Calculations on Ba2Ag2TeSe2 in C2/m with r2SCAN+rVV10 shifted to the HSE06 gap yield a calculated onset above band gap of 0.10 eV, an onset of direct absorption at 10 per μm of 2.59 eV, a direct absorption at 589 nm of 2.8 per μm and an efficiency of an ideal solar cell 0.5 μm thick by direct absorption of 25.1 %.

With r2SCAN+U shifted to the HSE06 gap, we obtain for MnPdO$_4$ in P2$_1$/c a calculated onset above band gap of 0.16 eV, an onset of direct absorption at 10 per μm of 1.80 eV, a direct absorption at 589 nm of 22 per μm and an efficiency of an ideal solar cell 0.5 μm thick by direct absorption of 26.9 %.

Calculations on NaCeTeS in R3m with r2SCAN+rVV10 shifted to the HSE06 gap yield a calculated onset above band gap of 0.11 eV, an onset of direct absorption at 10 per μm of 3.82 eV, a direct absorption at 589 nm of 0.00 per μm and an efficiency of an ideal solar cell 0.5 μm thick by direct absorption of 10.6 %.

With r2SCAN shifted to the HSE06 gap, we obtain for Sr$_2$BiPuO$_6$ in C2/m a calculated onset above band gap of 0.52 eV, an onset of direct absorption at 10 per μm of 3.12 eV, a direct absorption at 589 nm of 0.00 per μm and an efficiency of an ideal solar cell 0.5 μm thick by direct absorption of 7.9 %.

Calculations on Na$_2$Cu$_2$PoO$_6$ in C2/m with r2SCAN shifted to the HSE06 gap yield a calculated onset above band gap of 0.28 eV, an onset of direct absorption at 10 per μm of 3.12 eV, a direct absorption at 589 nm of 0.00 per μm and an efficiency of an ideal solar cell 0.5 μm thick by direct absorption of 10.6 %.

Calculations on Rb3La2CeTe6 in C2/m with r2SCAN+rVV10 shifted to the HSE06 gap yield a calculated onset above band gap of 1.40 eV, an onset of direct absorption at 10 per μm of 4.03 eV, a direct absorption at 589 nm of 0.00 per μm and an efficiency of an ideal solar cell 0.5 μm thick by direct absorption of 1.9 %.

With r2SCAN+U+rVV10 shifted to the HSE06 gap, we obtain for Tl$_2$MnPdBr$_6$ in C2/m a calculated onset above band gap of 0.02 eV, an onset of direct absorption at 10 per μm of 2.45 eV, a direct absorption at 589 nm of 4.0 per μm and an efficiency of an ideal solar cell 0.5 μm thick by direct absorption of 23.0 %.

Calculations on MoTeSe in R3m with r2SCAN+rVV10 shifted to the HSE06 gap yield a calculated onset above band gap of 0.51 eV, an onset of direct absorption at 10 per μm of 1.70 eV, a direct absorption at 589 nm of 26 per μm and an efficiency of an ideal solar cell 0.5 μm thick by direct absorption of 18.2 %.

With r2SCAN+rVV10 shifted to the HSE06 gap, we obtain for CsLuCdTe3 in Cmcm a calculated onset above band gap of 0.30 eV, an onset of direct absorption at 10 per μm of 3.15 eV, a direct absorption at 589 nm of 0.00 per μm and an efficiency of an ideal solar cell 0.5 μm thick by direct absorption of 12.0 %.

Calculations on BaIn$_2$P$_2$ in P2$_1$/c with r2SCAN+rVV10 shifted to the HSE06 gap yield a calculated onset above band gap of 0.27 eV, an onset of direct absorption at 10 per μm of 2.25 eV, a direct absorption at 589 nm of 4.8 per μm and an efficiency of an ideal solar cell 0.5 μm thick by direct absorption of 20.6 %.

With r2SCAN shifted to the HSE06 gap, we obtain for CsRbRhF6 in P3m1 a calculated onset above band gap of 0.05 eV, an onset of direct absorption at 10 per μm of 4.99 eV, a direct absorption at 589 nm of 0.00 per μm and an efficiency of an ideal solar cell 0.5 μm thick by direct absorption of 3.9 %.

With r2SCAN shifted to the HSE06 gap, we obtain for CsLiRhF$_6$ in P312 a calculated onset above band gap of 0.03 eV, an onset of direct absorption at 10 per μm of 5.17 eV, a direct absorption at 589 nm of 0.00 per μm and an efficiency of an ideal solar cell 0.5 μm thick by direct absorption of 5.0 %.

Calculations on Li$_4$NiNbO$_6$ in C2 with r2SCAN+U shifted to the HSE06 gap yield a calculated onset above band gap of 0.24 eV, an onset of direct absorption at 10 per μm of 3.25 eV, a direct absorption at 589 nm of 0.00 per μm and an efficiency of an ideal solar cell 0.5 μm thick by direct absorption of 6.4 %.

With r2SCAN+rVV10 shifted to the HSE06 gap, we obtain for Ba3Ta2Se9 in P21/c a calculated onset above band gap of 0.09 eV, an onset of direct absorption at 10 per μm of 2.31 eV, a direct absorption at 589 nm of 1.7 per μm and an efficiency of an ideal solar cell 0.5 μm thick by direct absorption of 21.7 %.

Calculations on La$_5$MgRe$_3$O$_{16}$ in P$\bar{1}$ with r2SCAN shifted to the HSE06 gap yield a calculated onset above band gap of 0.05 eV, an onset of direct absorption at 10 per μm of 2.14 eV, a direct absorption at 589 nm of 7.7 per μm and an efficiency of an ideal solar cell 0.5 μm thick by direct absorption of 26.3 %.

With r2SCAN shifted to the HSE06 gap, we obtain for CeOSe in P4/nmm a calculated onset above band gap of 0.04 eV, an onset of direct absorption at 10 per μm of 0.96 eV, a direct absorption at 589 nm of 65 per μm and an efficiency of an ideal solar cell 0.5 μm thick by direct absorption of 17.5 %.

Calculations on Ba$_2$SnBi$_2$ in Cmc2$_1$ with r2SCAN+rVV10 shifted to the HSE06 gap yield a calculated onset above band gap of 0.36 eV, an onset of direct absorption at 10 per μm of 1.42 eV, a direct absorption at 589 nm of 44 per μm and an efficiency of an ideal solar cell 0.5 μm thick by direct absorption of 2.4 %.

Calculations on FeIF3 in P21/c with r2SCAN+U shifted to the HSE06 gap yield a calculated onset above band gap of 0.21 eV, an onset of direct absorption at 10 per μm of 3.01 eV, a direct absorption at 589 nm of 0.031 per μm and an efficiency of an ideal solar cell 0.5 μm thick by direct absorption of 14.4 %.

With r2SCAN+rVV10 shifted to the HSE06 gap, we obtain for RbKRuBr$_6$ in C2 a calculated onset above band gap of 0.03 eV, an onset of direct absorption at 10 per μm of 2.40 eV, a direct absorption at 589 nm of 0.00 per μm and an efficiency of an ideal solar cell 0.5 μm thick by direct absorption of 14.6 %.

Calculations on NiPd$_3$O$_6$ in Cmmm with r2SCAN+U shifted to the HSE06 gap yield a calculated onset above band gap of 0.04 eV, an onset of direct absorption at 10 per μm of 1.87 eV, a direct absorption at 589 nm of 11 per μm and an efficiency of an ideal solar cell 0.5 μm thick by direct absorption of 27.6 %.

Calculations on KBa$_2$NpS$_5$ in Immm with r2SCAN+rVV10 shifted to the HSE06 gap yield a calculated onset above band gap of 0.26 eV, an onset of direct absorption at 10 per μm of 2.27 eV, a direct absorption at 589 nm of 9.0 per μm and an efficiency of an ideal solar cell 0.5 μm thick by direct absorption of 24.6 %.

With r2SCAN shifted to the HSE06 gap, we obtain for Ba$_2$Zn$_2$As$_2$O in C2/m a calculated onset above band gap of 0.46 eV, an onset of direct absorption at 10 per μm of 2.59 eV, a direct absorption at 589 nm of 2.9 per μm and an efficiency of an ideal solar cell 0.5 μm thick by direct absorption of 19.4 %.

Calculations on Cs$_3$Na$_2$PuCl$_9$ in P$\bar{3}$m1 with r2SCAN+rVV10 shifted to the HSE06 gap yield a calculated onset above band gap of 0.62 eV, an onset of direct absorption at 10 per μm of 3.56 eV, a direct absorption at 589 nm of 0.72 per μm and an efficiency of an ideal solar cell 0.5 μm thick by direct absorption of 14.8 %.

With r2SCAN+rVV10 shifted to the HSE06 gap, we obtain for Rb2PuS3 in C2/m a calculated onset above band gap of 0.13 eV, an onset of direct absorption at 10 per μm of 1.90 eV, a direct absorption at 589 nm of 10 per μm and an efficiency of an ideal solar cell 0.5 μm thick by direct absorption of 25.7 %.

Calculations on Li2CaAt4 in C2/m with r2SCAN shifted to the HSE06 gap + spin-orbit coupling yield a calculated onset above band gap of 0.12 eV, an onset of direct absorption at 10 per μm of 3.73 eV, a direct absorption at 589 nm of 0.00 per μm and an efficiency of an ideal solar cell 0.5 μm thick by direct absorption of 7.0 %.

Calculations on TlGaTeO$_6$ in P$\bar{3}$1c with r2SCAN shifted to the HSE06 gap yield a calculated onset above band gap of 0.27 eV, an onset of direct absorption at 10 per μm of 4.11 eV, a direct absorption at 589 nm of 0.00 per μm and an efficiency of an ideal solar cell 0.5 μm thick by direct absorption of 12.4 %.

With r2SCAN+rVV10 shifted to the HSE06 gap, we obtain for Ga$_2$SbS$_4$ in I4/m a calculated onset above band gap of 0.03 eV, an onset of direct absorption at 10 per μm of 1.88 eV, a direct absorption at 589 nm of 3.0 per μm and an efficiency of an ideal solar cell 0.5 μm thick by direct absorption of 23.6 %.

With r2SCAN shifted to the HSE06 gap, we obtain for GdCrPoO$_6$ in P$\bar{3}$1c a calculated onset above band gap of 0.13 eV, an onset of direct absorption at 10 per μm of 2.27 eV, a direct absorption at 589 nm of 2.2 per μm and an efficiency of an ideal solar cell 0.5 μm thick by direct absorption of 17.6 %.

Calculations on BiSbTe$_3$ in P2/m with r2SCAN+rVV10 shifted to the HSE06 gap yield a calculated onset above band gap of 0.22 eV, an onset of direct absorption at 10 per μm of 1.14 eV, a direct absorption at 589 nm of 95 per μm and an efficiency of an ideal solar cell 0.5 μm thick by direct absorption of 17.9 %.

Calculations on K3Ca3IO8 in R-3m with r2SCAN shifted to the HSE06 gap yield a calculated onset above band gap of 0.27 eV, an onset of direct absorption at 10 per μm of 5.71 eV, a direct absorption at 589 nm of 0.00 per μm and an efficiency of an ideal solar cell 0.5 μm thick by direct absorption of 9.4 %.

Calculations on SrLa3NiCoO8 in Pm with r2SCAN+U shifted to the HSE06 gap yield a calculated onset above band gap of 0.20 eV, an onset of direct absorption at 10 per μm of 2.38 eV, a direct absorption at 589 nm of 0.00 per μm and an efficiency of an ideal solar cell 0.5 μm thick by direct absorption of 15.2 %.

Calculations on SrGeAs$_2$ in I$\bar{4}$2d with r2SCAN+rVV10 shifted to the HSE06 gap yield a calculated onset above band gap of 0.75 eV, an onset of direct absorption at 10 per μm of 2.16 eV, a direct absorption at 589 nm of 6.9 per μm and an efficiency of an ideal solar cell 0.5 μm thick by direct absorption of 13.1 %.